Compound  Symmetry  System  Functional  Remark  Result
AmLi5O5  #12  -  r2SCAN meta-GGA  -  energy above hull 11 meV/atom; cohesive energy 4.47 eV/atom; density 5.01 g/cm³; formation energy with spin-orbit coupling -2.311 eV/atom
ScAcO2S  #99  -  r2SCAN shifted to the HSE06 gap  -  onset of direct absorption at 1 per μm 4.94 eV; calculated onset above band gap 0.43 eV; onset of direct absorption at 10 per μm 5.25 eV; direct absorption at 589 nm 0.00 per μm; efficiency of an ideal solar cell 0.5 μm thick by direct absorption 0.0 %
LaPd2GaSb  #129  random solid solution  r2SCAN meta-GGA  -  mixing energy -13.4 meV/atom; interaction parameter -0.134 eV per shared site; density 8.48 g/cm³; volume above Vegard's law 0.1 %
R-3m Sb2Te3(0001) on top of R-3m MgAl2Se4(0001)  -  -  r2SCAN+rVV10  -  work of separation 0.20 J/m²; shortest distance across 3.71 Å; interface dipole 0.09 eV
AlWTaTi  #99  -  r2SCAN meta-GGA  -  elastic constant (C11) 270 GPa; elastic constant (C12) 154 GPa; elastic constant (C13) 123 GPa; elastic constant (C33) 260 GPa; elastic constant (C44) 87.9 GPa; elastic constant (C66) 85.9 GPa
W2HfO8  #15  (100) facet  r2SCAN meta-GGA  -  surface energy 0.23 J/m²
BAsSe4  #82  -  r2SCAN+rVV10  -  mean Bader basin volume (B) 6.6 Å³; mean Bader basin volume (As) 18.0 Å³; mean Bader basin volume (Se) 29.6 Å³
NbAlO4  #109  +2.25% shear strain between [001] and [100]  r2SCAN meta-GGA  -  energy relative to the unstrained cell 1.983 meV/atom; shear stress 2.706 GPa
amorphous Si23.6Ta7.6Mg6.9O39.6N22.3  -  -  a learned potential  -  density 3.976 g/cm³; number density 75.906 atoms/nm³; mean coordination of the cations 4.359
ZnAg4La5  #123  (100) facet, top layer 5 La, then Ag4Zn and, on the other side, top layer Ag4Zn, then 5 La  r2SCAN meta-GGA  -  mean surface energy 1.05 J/m²; mean tensile surface stress averaged over directions 0.6 N/m
Sr3Ag2  R-3  -  r2SCAN meta-GGA  -  plasma frequency 2.48 eV; rms Fermi velocity 3.67 ×10⁵ m/s; resistivity times mean free path 31.3 ×10⁻¹⁶ Ω m²; lowest plasma frequency 2.28 eV; highest plasma frequency 2.84 eV; resistivity times mean free path along best axis 25.6 ×10⁻¹⁶ Ω m²
Zr3RhC  Cmcm  -  r2SCAN meta-GGA  -  plasma frequency 2.74 eV; rms Fermi velocity 2.31 ×10⁵ m/s; resistivity times mean free path 17.1 ×10⁻¹⁶ Ω m²; lowest plasma frequency 2.06 eV; highest plasma frequency 3.51 eV; resistivity times mean free path along best axis 11.5 ×10⁻¹⁶ Ω m²
Al2CoTeO8  #65  (100) facet, 9.2 Å film  HSE12s  doubtful: it includes the strain energy of another functional's geometry  surface energy 1.27 J/m²
MnIrS3  R-3  -  r2SCAN meta-GGA  without LO-TO splitting  top optical phonon 383 cm⁻¹
SrHfO3  Pnma  -  r2SCAN meta-GGA  -  electronic permittivity by r2SCAN 4.08
GaRh6Ru  #123  -  r2SCAN meta-GGA  -  electrons per atom (filled shells, Ga 4p) 2.1; band centre from the Fermi level (filled shells, Ga 4p) -4.05 eV
AlHf2TaB8  #191  on the lattice of TaNb2AlB8  r2SCAN meta-GGA  -  calculated band gap 0.00 eV
Sn3O4  #55  conduction electrons  HSE06 + SOC  -  Seebeck coefficient at 900 K (doping 1e+18 per cm³) -722 μV/K; Seebeck coefficient at 900 K (doping 1e+19 per cm³) -524 μV/K; Seebeck coefficient at 900 K (doping 1e+20 per cm³) -326 μV/K; Seebeck coefficient at 900 K (doping 1e+21 per cm³) -132 μV/K
Ga2CdSe3Te  #1  -  BEEF-vdW  -  volume 29.2 Å³ per atom
CdCl2-type NiI2  -  at 600 K  r2SCAN+U+rVV10  -  cubic forces at classical thermal displacements percent of harmonic 29; four phonon percent of heat carrying phonons scattering 20; tunnelling percent of conductivity 3
BaZn2InSn  P4/nmm  -  r2SCAN meta-GGA  -  states at the Fermi level 0.34 per eV per atom
Sc2Cu2Si3  Cmcm  -  r2SCAN meta-GGA  -  electrons per atom (filled shells, Sc 3d) 2.0; band centre from the Fermi level (filled shells, Sc 3d) -2.51 eV; electrons per atom (filled shells, Cu 3d) 9.7; band centre from the Fermi level (filled shells, Cu 3d) -4.18 eV; electrons per atom (filled shells, Si 3p) 3.3; band centre from the Fermi level (filled shells, Si 3p) -4.00 eV
Ru5TaSc2B2  #127  -  r2SCAN meta-GGA  -  bulk modulus 239 GPa
Gd2H4Se  #166  -  r2SCAN meta-GGA  -  mean electron mass 1.80 electron masses